First-principles data

compound & symmetry & case & method & remark & result \\
\hline
Mg$_{3}$PtBi & P2$_{1}$/m & - & DFT (r2SCAN) & - & stiffness coefficient c$_{46}$ -4.4 GPa \\
CeAuZn & Pnma & - & DFT (r2SCAN) & - & shear modulus 24 GPa; Young's modulus E 65 GPa \\
SiAs$_{2}$Se$_{4}$ & Pccm & - & rev-vdW-DF2 & - & density 4.39 g/cm^3; formation energy with respect to competing phases 160 meV per atom; electronic DOS g(E$_{F}$) 0.38 per eV per atom \\
Sr$_{3}$O(CO$_{4}$) & I4/mcm & F at the O position (F$_{O}$), 4c site (0, 0, 0), most favorable growth conditions for this defect & r2SCAN with HSE06 band edges & further charges may be stable & E$_{form}$ (E$_{F}$ at midgap) 1.04 eV \\
Ag$_{4}$SiP$_{8}$ & I4$_{1}$/a & - & DFT (r2SCAN) & - & ΔE$_{hull}$ 7 meV per atom; crystal binding energy relative to isolated atoms 3.40 eV/atom; density 4.77 g/cm^3 \\
Sr$_{3}$O$_{2}$(AsO$_{4}$) & Cmc2$_{1}$ & - & r2SCAN and HSE06 & - & position of the strongest infrared absorption band 786 cm⁻¹; highest infrared intensity among the vibrational modes 502 km/mol; total intensity of the IR-active modes 4406 km/mol; highest polar longitudinal optical phonon frequency 827 cm⁻¹ \\
Nb$_{4}$CN$_{3}$ & P-6m2 & - & DFT (r2SCAN) & - & bulk modulus 317 GPa \\
GaSiO$_{3}$ & P-31m & - & r2SCANh & - & computed VBM–CBM gap 5.5 eV \\
Sn$_{2}$Si & P-3 & - & DFT (r2SCAN) & - & density 4.93 g/cm^3; formation energy with respect to competing phases 60 meV per atom; crystal binding energy relative to isolated atoms 3.67 eV/atom; electronic DOS g(E$_{F}$) 0.14 per eV per atom \\
TaVCo$_{2}$Sn$_{2}$ & Pm & - & DFT (r2SCAN) & - & ΔE$_{hull}$ 15 meV per atom; crystal binding energy relative to isolated atoms 4.93 eV/atom; density 9.76 g/cm^3; ΔH$_{f}$ (incl. SOC) -0.160 eV/atom \\
Zn$_{4}$(P$_{2}$S$_{6}$)$_{3}$ & C2/m & - & r2SCAN + SOC & - & valence-band spin-splitting energy 0.00 meV; spin-splitting parameter α of the valence band 0.00 eV Å; conduction-electron spin splitting 0.00 meV; conduction band spin splitting parameter α$_{c}$ 0.00 eV Å \\
LiRuNiGa & F-43m & - & DFT (PBEsol) & - & a 5.776 Å; density 8.148 g/cm^3; nearest-neighbor distance averaged over all atoms 2.501 Å \\